First-principles data

compound & space group & method & result \\
\hline
crocoite (lead(II) chromate) & - & MS2 & unit cell volume 350.4 Å³; number of formula units Z 4 \\
tetragonal Cs$_{2}$CdZrO$_{4}$ & I-4, tetragonal & DFT (r2SCAN) & unit cell volume (16 atoms) 349.1 Å³; volume per atom 21.82 Å³ \\
Ti2GeO6 & C222 & DFT (PBEsol) & unit cell volume 338.1 Å³; number of formula units Z 2; volume per atom 18.79 Å³ \\
orthorhombic ZnGaNO & Pca2$_{1}$, orthorhombic & DFT (PBEsol) & unit cell volume 185.7 Å³; number of formula units Z 4 \\
tetragonal ZnAl$_{2}$SnP$_{4}$ & I-4, tetragonal & HSE06+D3 & unit cell volume 333.1 Å³; number of atoms in the cell 16 \\
cubic trimagnesium diantimonide & Pn-3m, cubic & PET-OMAD-S (machine-learned potential) & unit cell volume (Z = 2) 287.0 Å³; volume per atom 28.70 Å³ \\
Cd3Mg2Se4Te & R3m & HISS+SOC & unit cell volume (hexagonal axes, 30 atoms) 864.5 Å³ \\
HgCr2Se4 & Fd-3m & AM05 & unit cell volume (56 atoms) 1230 Å³ \\
tetragonal BaSrHf2O6 & P4/mmm, tetragonal & DFT (PBEsol) & unit cell volume (10 atoms) 141.3 Å³ \\
CsCl-type LaAg & Pm-3m, cubic & DFT (r2SCAN) & unit cell volume 55.56 Å³; number of atoms in the cell 2 \\
La3Ni5SiO14 & P3 & PBE+U & unit cell volume 288.4 Å³; number of atoms in the cell 23; volume per atom 12.54 Å³ \\
Sr2WO4S & Pbcm & DFT (r2SCAN) & unit cell volume 604.8 Å³; number of formula units Z 4; volume per atom 18.90 Å³ \\
orthorhombic Ni$_{3}$Fe & Pmmn, orthorhombic & DFT (PBE) & unit cell volume 88.84 Å³; number of formula units Z 2 \\
orthorhombic LaCu$_{2}$Hg$_{2}$ & Fmmm, orthorhombic & hybrid DFT (HSE06) & unit cell volume (Z = 4) 429.1 Å³; volume per atom 21.45 Å³ \\
rhombohedral LiLuTe$_{2}$ & R-3m, rhombohedral & r2SCAN+rVV10 & unit cell volume (hexagonal axes) 330.0 Å³; number of atoms in the cell 12 \\
tetragonal CaMgF$_{4}$ & P4/mmm, tetragonal & DFT (PBE) & unit cell volume 72.94 Å³; number of atoms in the cell 6 \\